Calculated properties

We ran DFT (r2SCAN) on SnRh2Cr (I4/mmm, No. 139) and found that its magnetic moment is 0.00 μB/formula unit.

We ran LDA (VWN) on Al3CoRh4 (P3m1, No. 156) (remark: another spin order may be lower) and found that its total spin moment is 0.97 μB/formula unit.

When SbSiTe3 (R-3, No. 148) is calculated with r2SCAN+rVV10, the total magnetic moment per formula unit is 0.00 μB.

We ran r2SCAN+rVV10 on Fe2NiPdAl4 (P4/mmm) and found that its total magnetic moment per formula unit is 0.85 μB.

When LaZrN2 (I41/amd) is calculated with DFT (r2SCAN), the net magnetic moment is 0.00 μB per formula unit.

When L12 TaRh3 (Pm-3m) is calculated with PBE0, the total spin moment is 0.14 μB per formula unit.

We ran DFT (PBEsol) on InCe3O (Pm-3m, No. 221) (remark: another spin order may be lower) and found that its net magnetic moment is 1.50 μB per formula unit.

When Ti2TaNbO8 (C2/m, No. 12) is calculated with DFT (PBEsol) (remark: another spin order may be lower), the net magnetic moment is 1.02 μB/formula unit.

We ran DFT (r2SCAN) on Li2TmPd2 (I4/mmm) (remark: 4f moments left out) and found that its magnetic moment is 0.00 μB/formula unit.

When Ga4Hf3O12 (R3) is calculated with DFT (r2SCAN), the magnetic moment per formula unit is 0.00 μB.

We ran DFT-LDA on NiPtCoMn (Pmmm, No. 47) (remark: another spin order may be lower) and found that its total spin moment is 4.81 μB per formula unit.

When Hf4MnIr2 (R-3m) is calculated with DFT (r2SCAN), the net moment is 0.00 μB/formula unit.

We ran DFT (r2SCAN) on Ta2FeTeS5 (Cm, No. 8) (remark: another spin order may be lower) and found that its total spin moment is 2.37 μB/formula unit.

We ran DFT (r2SCAN) on Ti2BiNaO6 (Pmc2_1, No. 26) and found that its total spin moment is 0.00 μB per formula unit.

When AlFe (Pm-3m, No. 221) is calculated with DFT (PBEsol) (remark: other calculations of this phase find no net moment), the total spin moment is 0.68 μB/formula unit.

When ReLiO3 (Pnma, No. 62) is calculated with DFT (r2SCAN), the total magnetic moment is 0.00 μB per formula unit.

We ran DFT (r2SCAN) on HfSc2C2 (P-3m1, No. 164) (remark: the magnetic order is undecided) and found that its net moment m per formula unit is 0.37 Bohr magnetons.

We ran r2SCAN+rVV10 on TiRb3S3Br (P6_3, No. 173) and found that its total magnetic moment per formula unit is 0.00 μB.

We ran rSCAN on FeLuNS (P4/mmm, No. 123) (remark: not the ground state) and found that its total spin moment per formula unit is 3.93 μB.

We ran DFT (r2SCAN) on Cu2Pb5Sr2S8 (Cccm, No. 66) and found that its magnetic moment is 0.00 μB/formula unit.

When Mn2VTa (Fm-3m, No. 225) is calculated with DFT (r2SCAN), the total magnetic moment is 0.00 μB per formula unit.

When Zn2SiO4 (I-42d, No. 122) is calculated with r2SCANh, the total magnetic moment is 0.00 μB per formula unit.

We ran DFT (PBEsol) on V3WO8 (Cmmm, No. 65) (remark: other calculations of this phase find no net moment) and found that its magnetic moment is 4.48 μB per formula unit.

When GaCrInF6 (C2, No. 5) is calculated with DFT (r2SCAN), the magnetic moment is 4.00 μB/formula unit.